First-principles data

MgLiCs3Se2I2 (space group I-4m2) | r2SCAN+rVV10 | volume of the unit cell: 640.3 Å³ | number of atoms in the cell: 18
Ti3InC2 (space group P63/mmc) | DFT-PBEsol | volume of the unit cell: 156.9 Å³ | number of formula units Z: 2 | volume per atom: 13.07 Å³
GaZnLiO3 (space group P2_1) | DFT-HSE06 | volume of the unit cell (Z = 2): 134.8 Å³
MgGeBi2 (space group I-42d) | HISS | volume of the unit cell: 539.7 Å³ | number of formula units Z: 4 | volume per atom: 33.73 Å³
AlO (space group I4/mmm) | HISS | volume of the unit cell: 100.8 Å³ | number of formula units Z: 4
ZrWTe4 (space group R3m) | rVV10 | volume of the unit cell (hexagonal axes): 518.1 Å³ | number of atoms in the cell: 18
WTa (space group R-3m) | DFT-PBE | volume of the unit cell (hexagonal axes): 408.4 Å³ | number of formula units Z: 12
stolzite (WPbO4) | DFT-HSE06 | volume of the unit cell: 366.5 Å³ | number of atoms in the cell: 24
AlRhIr (space group P3m1) | MACE-MPA-0 (machine-learned potential) | volume of the unit cell: 42.32 Å³ | number of atoms in the cell: 3
CdCaCl4 (space group P2/m) | r2SCAN+rVV10 | volume of the unit cell (6 atoms): 156.5 Å³
Ta5Co (space group P2/m) | MACE-MPA-0 (machine-learned potential) | volume of the unit cell: 101.2 Å³ | number of atoms in the cell: 6
BiCd2YO6 (space group R3) | DFT-r2SCAN | volume of the unit cell (hexagonal axes, Z = 3): 417.2 Å³